First-principles data

MgCa₂As₂ [Cmc2₁] | HSE06 + spin-orbit coupling | relaxation-time-normalized electrical conductivity of the undoped crystal at 900 K 7.1e-05 ×10¹⁸ per Ω m s
Ba3Mg2Cu2P4 [P-3m1] | r²SCAN + spin-orbit coupling (remark: The undoped crystal's own electrons and holes change the coefficient by 10 μV/K or more up to 10¹⁸ per cm³ at 300 K, up to 10¹⁹ at 600 K and up to 10²⁰ at 900 K, and the second set's often at heavier doping and lower temperature too. Those values hang on the gap, and on giving electrons and holes the same relaxation time. r2SCAN usually makes a gap too narrow. HSE06 gives these bands a gap of 0.72 eV) | a-axis electrical conductivity per relaxation time σ/τ of the undoped material at 300 K 0.036 ×10¹⁸ per Ω m s | a-axis electrical conductivity per relaxation time σ/τ of the undoped material at 600 K 1.0 ×10¹⁸ per Ω m s | a-axis electrical conductivity per relaxation time σ/τ of the undoped material at 900 K 3.7 ×10¹⁸ per Ω m s | σcc/τ at zero doping and T = 300 K 0.0014 ×10¹⁸ per Ω m s | σcc/τ at zero doping and T = 600 K 0.025 ×10¹⁸ per Ω m s | σcc/τ at zero doping and T = 900 K 0.072 ×10¹⁸ per Ω m s
Ba2Cd2As3 [C2/m] | r²SCAN + spin-orbit coupling (remark: The undoped crystal's own electrons and holes change the coefficient by 10 μV/K or more up to 10¹⁹ per cm³ at 600 K and up to 10¹⁹ at 900 K, and the second set's often at heavier doping and lower temperature too. Those values, of which some even have their sign reversed, hang on the gap, and on giving electrons and holes the same relaxation time. r2SCAN usually makes a gap too narrow. HSE06 gives these bands a gap of 0.65 eV) | relaxation-time-normalized electrical conductivity of the undoped crystal at 300 K 0.0029 ×10¹⁸ per Ω m s | relaxation-time-normalized electrical conductivity of the undoped crystal at 600 K 0.20 ×10¹⁸ per Ω m s | relaxation-time-normalized electrical conductivity of the undoped crystal at 900 K 0.97 ×10¹⁸ per Ω m s
ordered CdTe₀.₅Se₀.₅ [P3m1] | HSE06 + spin-orbit coupling | a-axis electrical conductivity per relaxation time σ/τ of the undoped material at 600 K 0.0014 ×10¹⁸ per Ω m s | a-axis electrical conductivity per relaxation time σ/τ of the undoped material at 900 K 0.032 ×10¹⁸ per Ω m s | σcc/τ at zero doping and T = 600 K 0.0011 ×10¹⁸ per Ω m s | σcc/τ at zero doping and T = 900 K 0.027 ×10¹⁸ per Ω m s
CuYBaSeS₂ [Cmcm] | r²SCAN + spin-orbit coupling | a-axis electrical conductivity per relaxation time σ/τ of the undoped material at 900 K 0.0029 ×10¹⁸ per Ω m s | intrinsic electrical conductivity in the b direction divided by the relaxation time at 900 K 0.00080 ×10¹⁸ per Ω m s | σcc/τ at zero doping and T = 900 K 0.0013 ×10¹⁸ per Ω m s
half-Heusler BiCoZr | r²SCAN + spin-orbit coupling (remark: The undoped crystal's own electrons and holes change the coefficient by 10 μV/K or more up to 10¹⁹ per cm³ at 900 K, and the second set's often at heavier doping and lower temperature too. Those values hang on the gap, and on giving electrons and holes the same relaxation time. HSE06 gives these bands a gap of 1.24 eV) | relaxation-time-normalized electrical conductivity of the undoped crystal at 600 K 0.00055 ×10¹⁸ per Ω m s | relaxation-time-normalized electrical conductivity of the undoped crystal at 900 K 0.037 ×10¹⁸ per Ω m s
Ir₃TbB₂ [P6/mmm] | hybrid DFT (HSE06) | a-axis electrical conductivity per relaxation time σ/τ of the undoped material at 300 K 270 ×10¹⁸ per Ω m s | a-axis electrical conductivity per relaxation time σ/τ of the undoped material at 600 K 270 ×10¹⁸ per Ω m s | a-axis electrical conductivity per relaxation time σ/τ of the undoped material at 900 K 260 ×10¹⁸ per Ω m s | σcc/τ at zero doping and T = 300 K 570 ×10¹⁸ per Ω m s | σcc/τ at zero doping and T = 600 K 590 ×10¹⁸ per Ω m s | σcc/τ at zero doping and T = 900 K 610 ×10¹⁸ per Ω m s
PtTiSi [Pnma] | r²SCAN + spin-orbit coupling (remark: The undoped crystal's own electrons and holes change the coefficient by 10 μV/K or more up to 10²¹ per cm³ at 300 K, up to 10²¹ at 600 K and up to 10²¹ at 900 K, and the second set's often at heavier doping and lower temperature too. Those values hang on the overlap, and on giving electrons and holes the same relaxation time. HSE06 gives these bands no gap) | σcc/τ at zero doping and T = 300 K 20 ×10¹⁸ per Ω m s | σcc/τ at zero doping and T = 600 K 26 ×10¹⁸ per Ω m s | σcc/τ at zero doping and T = 900 K 32 ×10¹⁸ per Ω m s
CaSn4Se5 [Immm] | HSE06 + spin-orbit coupling | relaxation-time-normalized electrical conductivity of the undoped crystal at 300 K 0.015 ×10¹⁸ per Ω m s | relaxation-time-normalized electrical conductivity of the undoped crystal at 600 K 0.41 ×10¹⁸ per Ω m s | relaxation-time-normalized electrical conductivity of the undoped crystal at 900 K 1.6 ×10¹⁸ per Ω m s
HgGeS [Pmmn] | r²SCAN + spin-orbit coupling (remark: The undoped crystal's own electrons and holes change the coefficient by 10 μV/K or more up to 10²⁰ per cm³ at 300 K, up to 10²⁰ at 600 K and up to 10²⁰ at 900 K, and the second set's often at heavier doping and lower temperature too. Those values, of which some even have their sign reversed, hang on the overlap, and on giving electrons and holes the same relaxation time. r2SCAN can close a real gap. HSE06 gives these bands no gap) | σcc/τ at zero doping and T = 300 K 22 ×10¹⁸ per Ω m s | σcc/τ at zero doping and T = 600 K 24 ×10¹⁸ per Ω m s | σcc/τ at zero doping and T = 900 K 28 ×10¹⁸ per Ω m s
Pt3In2 [P63/mmc] | r²SCAN + spin-orbit coupling (remark: The undoped crystal's own electrons and holes change the coefficient by 10 μV/K or more up to 10²¹ per cm³ at 300 K, up to 10²¹ at 600 K and up to 10²¹ at 900 K, and the second set's often at heavier doping and lower temperature too. Those values, of which some even have their sign reversed, hang on the overlap, and on giving electrons and holes the same relaxation time) | a-axis electrical conductivity per relaxation time σ/τ of the undoped material at 300 K 94 ×10¹⁸ per Ω m s | a-axis electrical conductivity per relaxation time σ/τ of the undoped material at 600 K 100 ×10¹⁸ per Ω m s | a-axis electrical conductivity per relaxation time σ/τ of the undoped material at 900 K 110 ×10¹⁸ per Ω m s | σcc/τ at zero doping and T = 300 K 130 ×10¹⁸ per Ω m s | σcc/τ at zero doping and T = 600 K 140 ×10¹⁸ per Ω m s | σcc/τ at zero doping and T = 900 K 160 ×10¹⁸ per Ω m s
InTe [R-3m] | HSE06 + spin-orbit coupling | relaxation-time-normalized electrical conductivity of the undoped crystal at 600 K 0.0016 ×10¹⁸ per Ω m s | relaxation-time-normalized electrical conductivity of the undoped crystal at 900 K 0.042 ×10¹⁸ per Ω m s